Calculated properties

monoclinic Bi3O4Cl (space group C2/c, monoclinic) | r²SCAN shifted to the HSE06 gap | optical absorption edge at 1 μm⁻¹ (direct transitions only) 3.73 eV | theoretical energy difference ΔE (absorption onset minus band gap) 0.12 eV | optical absorption edge at 10 μm⁻¹ (direct transitions only) 4.50 eV | linear absorption coefficient (direct transitions, 589 nm) 0.00 per μm | ideal PCE at 0.5 μm absorber thickness (direct transitions only) 0.5 %
monoclinic CsYTiS4 (space group P21/m, monoclinic) | r²SCAN+rVV10 shifted to the HSE06 gap | optical absorption edge at 1 μm⁻¹ (direct transitions only) 3.25 eV | theoretical energy difference ΔE (absorption onset minus band gap) 0.16 eV | optical absorption edge at 10 μm⁻¹ (direct transitions only) 3.38 eV | linear absorption coefficient (direct transitions, 589 nm) 0.00 per μm | ideal PCE at 0.5 μm absorber thickness (direct transitions only) 2.6 %
triclinic C16H15AgClN3 (space group P-1, triclinic) | r²SCAN+rVV10 shifted to the HSE06 gap | optical absorption edge at 1 μm⁻¹ (direct transitions only) 3.53 eV | theoretical energy difference ΔE (absorption onset minus band gap) 0.02 eV | optical absorption edge at 10 μm⁻¹ (direct transitions only) 3.96 eV | linear absorption coefficient (direct transitions, 589 nm) 0.00 per μm | ideal PCE at 0.5 μm absorber thickness (direct transitions only) 0.7 %
tetragonal KNaIn2Br8 (space group I-4m2, tetragonal) | r²SCAN+rVV10 shifted to the HSE06 gap | optical absorption edge at 1 μm⁻¹ (direct transitions only) 4.04 eV | theoretical energy difference ΔE (absorption onset minus band gap) 0.03 eV | optical absorption edge at 10 μm⁻¹ (direct transitions only) 4.61 eV | linear absorption coefficient (direct transitions, 589 nm) 0.00 per μm | ideal PCE at 0.5 μm absorber thickness (direct transitions only) 0.0 %